crystal & space group & functional & E_f [eV/atom] \\
\hline
LaYInGa & P4mm & vdW-DF3-opt2 & -0.57 \\
orthorhombic NiZnAs & Pmn2_1 & PET-OMat-S (machine-learned potential) & -0.16 \\
orthorhombic Zr3C2N & Immm & DFT (r2SCAN) & -1.37 \\
BaTi3(BO3)4 & C2 & r2SCAN+U & -2.99 \\
Cu3I2ClBr6 & C2/m & SOGGA & -0.27 \\
tetragonal BaNdFe2O5 & P4/mmm & r2SCAN+U & -2.56 \\
monoclinic C16H17NO & P2_1 & r2SCAN+rVV10 & -0.06 \\
orthorhombic Ca2LaCuSe4 & Cmcm & r2SCAN+rVV10 & -1.91 \\
Ba2HoCu3O6 & P4/mmm & DFT (r2SCAN) & -2.15 \\
tetragonal BaCuSn3 & I4mm & SevenNet-0 (machine-learned potential) & -0.44 \\
monoclinic Sr2NiP2 & C2/m & DFT (r2SCAN) & -1.04 \\
tetragonal KNdTe4 & P4/nbm & r2SCAN+rVV10 & -1.14 \\
rhombohedral Be2PoTe & R3m & r2SCAN+rVV10 & -0.28 \\
Ti2CS MAX phase & - & MS2 & -1.35 \\
Fe2Ni21B6 & Fm-3m & DFT (r2SCAN) & -0.22 \\
BaSnO3 & Imma & hybrid DFT (HSE06) & -2.25 \\